r2SCAN+U run on VMg6CaO8 (space group P4/mmm), at 600 kelvin finished: phonon frequency at which cumulative κ_lat reaches 50% of the total = 103 cm^-1, phonon frequency at which cumulative κ_lat reaches 90% of the total = 277 cm^-1
r2SCAN with spin–orbit coupling run on ZrCu2Bi2O4S2 (space group I4/mmm) finished: r2SCAN+SOC band gap = 0.39 eV
Meep, on r2SCAN+U with the gap of HSE06 run on Ta2Ni2Mg2O9 (space group P-3c1) finished: extinction ratio of the wire-grid polariser at a wavelength of 248 nm = 1.0 dB, wire-grid transmittance T at λ = 248 nm = 97 %
DFT (PBEsol) run on antiperovskite Ca3SnO (space group Pm-3m) finished: shear modulus of elasticity = 50 GPa, modulus of elasticity = 118 GPa
r2SCAN meta-GGA run on PtPd4Mn3 (space group Cmmm) (remark: metallic, and in good metals electrons carry most of the heat) finished: K/μ = 2.36, P-wave velocity V_P = 4.73 km/s, transverse elastic wave velocity v_t = 2.46 km/s, average elastic wave velocity v_m = 2.76 km/s, Debye temperature (Θ_D) = 334 K, κ_min = 0.89 W m-1 K-1
r2SCAN meta-GGA run on Pt6MgSb (space group P4/mmm) finished: elastic constant C11 = 328 GPa, elastic constant C12 = 147 GPa, elastic constant C13 = 171 GPa, elastic constant C33 = 291 GPa, elastic constant C44 = 82.1 GPa, elastic constant C66 = 51.5 GPa
MACE-MPA-0 (machine-learned potential) run on CrTiNa2S4 (space group P2/m) finished: minimum optical phonon frequency ω_min at the Γ point (imaginary modes negative) = 82.29 cm^-1
r2SCAN meta-GGA run on YRh4GaSn2 (space group R-3m) finished: hyperbolic bandwidth = 0.00 eV, mean interband ε″ (800–2500 nm) = 32
optPBE-vdW run on MnRh2Se6 (space group C2/m) finished: magnetization M = 0.18 μB/atom
r2SCAN meta-GGA run on AlRhSc (space group Imma) finished: absorption cross section per unit volume of a small sphere in water from 400 to 700 nm = 18 μm²/μm³, absorption cross section per unit volume of a small sphere in water from 700 to 1350 nm = 6.1 μm²/μm³
r2SCAN meta-GGA run on Fe2Sr2OSe2F2 (space group I4/mmm) finished: shear modulus of elasticity = 40.2 GPa, modulus of elasticity = 102 GPa, lateral contraction ratio ν = 0.27, density ρ = 5.34 g cm⁻³, modulus of hydrostatic compression = 69.1 GPa, elastic anisotropy (universal index) = 0.47
r2SCAN+U run on MnSrO3 (space group P63/mmc) finished: max. atomic moment = 2.51 Bohr magnetons, saturation magnetisation μ_0M_s = 0.00 T, min(E_non-FM) − E_FM = -68 meV per magnetic atom [measured: MnSrO3 (cubic perovskite, Pm-3m): ordered moment = 2.6 μB (for Mn)]
r2SCAN with spin–orbit coupling run on Hf2Sr3O7 (space group Ccce), hole carriers finished: Seebeck coefficient at 600 K and a carrier concentration of 1e+18 cm⁻³ = 770 μV/K, Seebeck coefficient at 600 K and a carrier concentration of 1e+19 cm⁻³ = 572 μV/K, Seebeck coefficient at 600 K and a carrier concentration of 1e+20 cm⁻³ = 376 μV/K, Seebeck coefficient at 600 K and a carrier concentration of 1e+21 cm⁻³ = 196 μV/K
HSE06 with spin–orbit coupling run on InPt5As (space group P4/mmm), hole carriers finished: Seebeck coefficient at 300 K and a carrier concentration of 1e+18 cm⁻³ = -2 μV/K, Seebeck coefficient at 300 K and a carrier concentration of 1e+19 cm⁻³ = -2 μV/K, Seebeck coefficient at 300 K and a carrier concentration of 1e+20 cm⁻³ = -2 μV/K, Seebeck coefficient at 300 K and a carrier concentration of 1e+21 cm⁻³ = 3 μV/K
DFT (PBEsol) run on WSc (space group P4/nmm), cell parameters taken from TiW finished: minimum optical phonon frequency ω_min at the Γ point (imaginary modes negative) = 141.9 cm^-1, phonon-limited in-plane resistivity ρ_ab at 300 K = 11.77 micro-ohm cm, phonon-induced electrical resistivity in the c direction at 300 K = 23.24 micro-ohm cm, electron-phonon coupling constant λ = 0.330, electron mean free path at 300 K = 7.506 nm
Boltzmann equation in r2SCAN run on LaSbSiO6 (space group P312), temperature: 300 finished: mean κ_lat at T = 300 K obtained by solving the phonon Boltzmann equation with r2SCAN force constants = 8.80 W m-1 K-1, minimum principal component of κ_ph(300 K) from the BTE at the r²SCAN level = 7.40 W m-1 K-1, max-to-min anisotropy ratio of the phonon thermal conductivity at 300 K from r²SCAN BTE calculations = 1.28, ⟨Γ/ω⟩ (phonon BTE, r2SCAN, 300 K) = 1.16 %, off-diagonal share of the lattice thermal conductivity at 300 K from r2SCAN Boltzmann transport = 2.24 %